PBEsol run on ScAg3As2O8 (C2/m) finished: cell volume V (Z = 2) = 368.1 Å³
PBE run on Mg2SSe (P3m1) finished: cell volume V = 99.74 Å³, number of formula units Z = 1
PET-OMat-S (machine-learned potential) run on CaTe3Zr (P6_3/mmc) finished: cell volume V (10 atoms) = 328.7 Å³
rVV10 run on 1T-SSeTi finished: cell volume V (Z = 1) = 63.25 Å³, volume per atom = 21.08 Å³
r²SCAN run on Ba3CaO12Ti4 (P4mm) finished: cell volume V = 253.2 Å³, number of formula units Z = 1
r²SCAN run on SrCa5 (C2/m) finished: cell volume V = 542.0 Å³, number of formula units Z = 2
r²SCAN run on ZnGa2SnN4 (I-4) finished: cell volume V (16 atoms) = 198.7 Å³
r2SCAN+SOC run on Hf4Ir4Mo3WZr4 (P-43m) finished: cell volume V = 283.0 Å³, number of formula units Z = 1
r²SCAN run on Al4MgY (F-43m) finished: cell volume V (24 atoms) = 465.5 Å³, volume per atom = 19.39 Å³
r²SCAN run on AgIn5Sr6 (Cmmm) finished: cell volume V = 787.7 Å³, number of atoms in the cell = 24, volume per atom = 32.82 Å³
r²SCAN run on RbSrF3 (rubidium strontium fluoride) (Pnma) finished: cell volume V (Z = 4) = 402.4 Å³, volume per atom = 20.12 Å³
PBEsol run on AuCu2GaTe4 (Fmm2) finished: cell volume V = 852.7 Å³, number of formula units Z = 4
BEEF-vdW run on BaMg6Zn4 (P-6m2) finished: cell volume V = 249.1 Å³, number of atoms in the cell = 11
r²SCAN run on CaGa2Rh3 (P6/mmm) finished: cell volume V = 102.5 Å³, number of formula units Z = 1, volume per atom = 17.08 Å³
MACE-MPA-0 (machine-learned potential) run on BiO5Tl2 (C2/c) finished: cell volume V = 503.9 Å³, number of formula units Z = 4, volume per atom = 15.75 Å³
r²SCAN run on Ca5N6Si2 (C2/m) finished: cell volume V (52 atoms) = 734.8 Å³, volume per atom = 14.13 Å³
r2SCAN+rVV10 run on AgCuFeAlTe4 (Pmm2) finished: cell volume V (Z = 1) = 224.2 Å³
BEEF-vdW run on B2InP2Sb (P3m1) finished: cell volume V = 112.4 Å³, number of formula units Z = 1, volume per atom = 18.73 Å³
HSEsol run on Hf2N2Po (C2/c) finished: cell volume V (20 atoms) = 371.4 Å³
vdW-DF3-opt2 run on MnPS3 (C2/m) finished: cell volume V = 397.6 Å³, number of formula units Z = 4
r²SCAN run on GdRhIn2 (Cmcm) finished: cell volume V = 349.9 Å³, number of formula units Z = 4
revPBE run on full-Heusler GeLiPd2 finished: cell volume V (16 atoms) = 229.6 Å³
r²SCAN run on HfIn2Zn3 (P4/mmm) finished: cell volume V (6 atoms) = 114.3 Å³, volume per atom = 19.04 Å³
r²SCAN run on Co5ErP3 (Pnma) finished: cell volume V = 428.8 Å³, number of atoms in the cell = 36
vdW-DF3-opt2 run on sulvanite copper niobium selenide (P-43m) finished: cell volume V (Z = 1) = 177.9 Å³, volume per atom = 22.24 Å³
PET-OMAD-S (machine-learned potential) run on GaInN4Sb2 (P3m1) finished: cell volume V = 133.6 Å³, number of formula units Z = 1
r²SCAN run on F12Ga3KRb2 (R-3m) finished: cell volume V (hexagonal axes) = 827.3 Å³, number of atoms in the cell = 54
PET-OMat-S (machine-learned potential) run on YGa2 (P6/mmm) finished: cell volume V (3 atoms) = 63.41 Å³
PET-OMAD-S (machine-learned potential) run on Pt3Zn7 (Im-3m) finished: cell volume V (Z = 4) = 663.1 Å³
PBEsol+D3(BJ) run on GaAlP2 (C2/m) finished: cell volume V = 325.2 Å³, number of formula units Z = 4
PBEsol run on As4Ga6PSb (P3m1) finished: cell volume V = 278.0 Å³, number of atoms in the cell = 12
r2SCAN+D4 run on GaS2Sb3Se2Te2 (Cm) finished: cell volume V = 551.2 Å³, number of formula units Z = 2, volume per atom = 27.56 Å³